Calculated properties

Q: What does r2SCAN meta-GGA give for Sr$_3$Pd$_4$As$_4$ (Pmmm)?
A: The average imaginary part of the interband relative permittivity (800–2500 nm) is 18.

Task: estimate the r2SCAN meta-GGA result for Y$_6$Zn$_5$Ge (Cmmm).
Answer: average imaginary part of the interband relative permittivity (800–2500 nm) 19

Task: estimate the r2SCAN meta-GGA result for LaHfNi$_2$Si$_2$ (P$\bar{3}$m1).
Answer: average imaginary part of the interband relative permittivity (800–2500 nm) 21

Q: What does r2SCAN meta-GGA give for Zr3AgO (Cmcm)?
A: The average imaginary part of the interband relative permittivity (800–2500 nm) is 29.

Q: What does r2SCAN meta-GGA give for Sr$_4$MgZn$_2$ (R$\bar{3}$m)?
A: The average imaginary part of the interband relative permittivity (800–2500 nm) is 34.

Task: estimate the r2SCAN meta-GGA result for Au8Zn2Al (C2/m).
Answer: average imaginary part of the interband relative permittivity (800–2500 nm) 43

Q: What does r²SCAN+rVV10 give for NiV$_2$Se$_6$ (C2/m)?
A: The average imaginary part of the interband relative permittivity (800–2500 nm) is 13.